Simulation summary

Formula	Space group	Functional	Result
K9BaO(CN2)4F	P2	r2SCAN meta-GGA	cell volume V 441.4 Å³; number of formula units Z 1
cubic Al$_{2}$CoRh	Fm-3m, No. 225	SevenNet-0 (machine-learned potential)	volume of the conventional unit cell 203.5 Å³; number of atoms in the cell 16
orthorhombic WCoP	Pnma, No. 62	r2SCAN meta-GGA	cell volume (Z = 4) 143.6 Å³
Sc2GeTe	R3m	DFT (PBEsol)	volume of the conventional unit cell (hexagonal axes, Z = 3) 272.4 Å³
trigonal Al$_{10}$TaNb	P312, No. 149	revTPSS	cell volume 191.9 Å³; number of formula units Z 1
rhombohedral ordered TiPtGe$_{0.5}$Si$_{0.5}$	R3m, No. 160	r2SCAN meta-GGA	unit cell volume (hexagonal axes) 618.4 Å³; number of atoms in the cell 36
trigonal Y$_{2}$TlO$_{3}$Cl$_{3}$	P-3m1, No. 164	r²SCAN+rVV10	volume of the unit cell (Z = 2) 343.4 Å³; volume per atom 19.08 Å³
monoclinic ScSbO$_{4}$	P2$_{1}$/c, No. 14	r2SCAN meta-GGA	conventional cell volume (12 atoms) 141.8 Å³; volume per atom 11.82 Å³
tetragonal InMg$_{2}$Rh$_{3}$	P4/mmm, No. 123	PET-OMat-S (machine-learned potential)	unit cell volume 94.96 Å³; number of atoms in the cell 6
B1 NaCl	-	MACE-MPA-0 (machine-learned potential)	conventional cell volume (8 atoms) 186.5 Å³; volume per atom 23.31 Å³
orthorhombic LuCdInSe3	Cmcm, no. 63	r²SCAN+rVV10	unit cell volume (Z = 4) 638.2 Å³
trigonal Al$_{2}$LuLaO$_{6}$	P-3m1, No. 164	HSE06 hybrid DFT	unit-cell volume 123.9 Å³; number of formula units Z 1
tetragonal Co$_{2}$YBGe	I4mm, No. 107	DFT (PBEsol)	cell volume 130.8 Å³; number of formula units Z 2
monoclinic ScYCa	C2/m, No. 12	r2SCAN meta-GGA	unit-cell volume (12 atoms) 395.3 Å³; volume per atom 32.94 Å³
trigonal Cu$_{7}$S$_{3}$Cl$_{4}$	P3m1, No. 156	r2SCAN meta-GGA	cell volume 262.6 Å³; number of atoms in the cell 14
NaCl-type AlP	-	TM	unit cell volume (Z = 4) 125.4 Å³
Ta2Mo4C3N3	P3m1	r²SCAN+SOC	volume of the conventional unit cell (12 atoms) 123.9 Å³
rhombohedral PbPdF$_{6}$	R-3m, No. 166	DFT (PBEsol)	unit cell volume (hexagonal axes) 319.6 Å³; number of formula units Z 3
Sr4TeS3	Pm-3m	DFT (PBEsol)	unit-cell volume 234.4 Å³; number of atoms in the cell 8
tetragonal In$_{2}$Pt	I4/mcm, No. 140	SCAN+rVV10	cell volume V (Z = 4) 237.1 Å³
GaBSi4P2	I-4	PET-MAD-S 1.6 (machine-learned potential)	conventional cell volume 278.5 Å³; number of atoms in the cell 16
orthorhombic ordered Al$_{0.5}$Ga$_{0.5}$P$_{0.5}$As$_{0.5}$	Fmm2, No. 42	GFN1-xTB (tight binding)	cell volume 1422 Å³; number of atoms in the cell 64; volume per atom 22.22 Å³
orthorhombic NbTa$_{2}$Si$_{6}$	C222, No. 21	PET-OMAD-S (machine-learned potential)	conventional cell volume (18 atoms) 258.0 Å³; volume per atom 14.33 Å³
monoclinic TaPb$_{2}$FeO$_{6}$	C2/m, No. 12	DFT (PBEsol)	unit cell volume (20 atoms) 253.7 Å³
monoclinic Ba$_{3}$Sn$_{3}$O$_{10}$H$_{2}$	Pm, No. 6	r²SCAN+rVV10	conventional cell volume 241.0 Å³; number of formula units Z 1
C40 VSi2	P6222	rVV10	unit cell volume 115.8 Å³; number of atoms in the cell 9
orthorhombic NbTiSi$_{4}$	F222, No. 22	DFT (PBEsol)	unit cell volume 338.1 Å³; number of atoms in the cell 24
triclinic SnPt$_{10}$Ge	P-1, No. 2	DFT (PBEsol)	conventional cell volume 184.7 Å³; number of formula units Z 1; volume per atom 15.39 Å³
SiGe	P1	Tersoff (force field)	volume of the unit cell (8 atoms) 155.9 Å³
Li3FeSe2I2	P-4m2	r²SCAN+rVV10	conventional cell volume 211.4 Å³; number of atoms in the cell 8
tetragonal Ag$_{2}$CaRbTe$_{4}$	I4mm, No. 107	r2SCAN meta-GGA	unit cell volume (16 atoms) 486.1 Å³
FeTe	P63/mmc	DFT (PBEsol)	cell volume (4 atoms) 69.44 Å³; volume per atom 17.36 Å³